Simulation summary

crystal; symmetry; theory; remark; result; experiment
tetragonal CeYAg4In2; P4/mmm, no. 123; PBEsol; -; "density 8.852 g/cm³; average nearest-neighbour interatomic distance 2.990 Å; average distance from Ce to its 8 nearest neighbors 3.033 Å; average distance from Y to its 8 nearest neighbors 2.976 Å"; -
non-crystalline Co50Fe19Y12B19 (at.%); -; r2SCAN; a learned potential made the glass; "density 7.181 g/cm³; energy of formation from the elements -0.032 eV atom⁻¹"; -
orthorhombic K2GeAs2; Ibam, no. 72; r2SCAN+rVV10; -; "density 3.31 g/cm³; energy above the convex hull of competing phases -25 meV atom⁻¹; crystal binding energy relative to isolated atoms 2.92 eV atom⁻¹"; -
Sr3CdV12O32; C2/m; r2SCAN+U; -; "density 3.76 g/cm³; energy above the convex hull of competing phases 19 meV atom⁻¹"; -
CoNi2Zn2P2S2; R-3m; r2SCAN+rVV10; -; "density 5.21 g/cm³; energy above the convex hull of competing phases 83 meV atom⁻¹; crystal binding energy relative to isolated atoms 4.14 eV atom⁻¹; electronic density of states at the Fermi level N(EF) 0.26 per eV per atom"; -
cubic Cs2O; Fm-3m, no. 225; r2SCAN; -; "density 5.04 g/cm³; energy above the convex hull of competing phases 76 meV atom⁻¹; crystal binding energy relative to isolated atoms 2.44 eV atom⁻¹"; "Cs2O (R-3m): cohesive energy 173 kcal/mol, or 2.501 eV per atom; Cs2O (hexagonal, R-3m): density 4.65 g/cm³ (298 K)"
Ca3MgGe4O12; Pm; PBEsol; -; "density 5.117 g/cm³; average nearest-neighbour interatomic distance 1.972 Å; a-axis lattice constant 5.196 Å; unit-cell parameter b 7.422 Å; unit-cell edge length c 5.277 Å; lattice angle β of the conventional cell 90.22 degrees"; -
LiNbO3-type MnTiO3; -; r2SCAN; -; "density 4.70 g/cm³; energy above the convex hull of competing phases 37 meV atom⁻¹; crystal binding energy relative to isolated atoms 6.08 eV atom⁻¹"; density 4.68 g/cm³ (LiNbO3 structure (MnTiO3-II))
tetragonal YZnGaO4; P4/nbm, no. 125; r2SCAN; -; "density 5.34 g/cm³; energy above the convex hull of competing phases 299 meV atom⁻¹; crystal binding energy relative to isolated atoms 5.16 eV atom⁻¹"; -
LaBiSnO6; Pna21; r2SCAN+rVV10; -; "density 7.47 g/cm³; crystal binding energy relative to isolated atoms 5.17 eV atom⁻¹"; -
D019 YMg3; -; r2SCAN; -; "density 2.680 g/cm³; average nearest-neighbour interatomic distance 3.207 Å; a-axis lattice constant 6.699 Å; unit-cell edge length c 5.161 Å; mean Mg-site bond distance (CN = 12) 3.281 Å"; -
amorphous Ge37Sb6Si6Se36.7Te14.3; -; a learned potential; -; "density 4.715 g/cm³; number density (ρN) 34.181 atoms/nm³; average coordination number Z 2.997"; -
cubic MgRhAgGa; F-43m, no. 216; r2SCAN; -; "density 8.308 g/cm³; average nearest-neighbour interatomic distance 2.705 Å; a-axis lattice constant 6.246 Å; mean Ag-site bond distance (CN = 8) 2.705 Å"; -
monoclinic ordered TlHg1.5Cd1.5SnAsSe6; C2, no. 5; r2SCAN+rVV10; -; "density 6.49 g/cm³; crystal binding energy relative to isolated atoms 2.75 eV atom⁻¹"; -
orthorhombic La3Ni2Ge2; Pbcm, no. 57; PBEsol; -; "density 7.64 g/cm³; energy above the convex hull of competing phases 13 meV atom⁻¹; electronic density of states at the Fermi level N(EF) 0.84 per eV per atom"; -
tetragonal TiVAl4; I41md, no. 109; r2SCAN; -; "density 3.81 g/cm³; crystal binding energy relative to isolated atoms 4.31 eV atom⁻¹; electronic density of states at the Fermi level N(EF) 0.56 per eV per atom"; -